DFT results

monoclinic lanthanum phosphide (LaP5) in #11, for T = 600 K by DFT (r2SCAN) -> wavenumber below which modes carry 50% of the heat in a polycrystal with 100 nm grains 65 cm⁻¹, wavenumber below which modes carry 90% of the heat in a polycrystal with 100 nm grains 172 cm⁻¹
monoclinic Cu2Ge2AsP3 in #5, for T = 300 K by DFT (r2SCAN) -> wavenumber below which modes carry 50% of the heat in a polycrystal with 100 nm grains 66 cm⁻¹, wavenumber below which modes carry 90% of the heat in a polycrystal with 100 nm grains 140 cm⁻¹
Mg2NbMoO6 in R3, at 600 K by r²SCAN+U -> wavenumber below which modes carry 50% of the heat in a polycrystal with 100 nm grains 92 cm⁻¹, wavenumber below which modes carry 90% of the heat in a polycrystal with 100 nm grains 208 cm⁻¹
rhombohedral nickel palladium fluoride (NiPdF6) in #148, for T = 300 K by r²SCAN+U -> wavenumber below which modes carry 50% of the heat in a polycrystal with 100 nm grains 83 cm⁻¹, wavenumber below which modes carry 90% of the heat in a polycrystal with 100 nm grains 182 cm⁻¹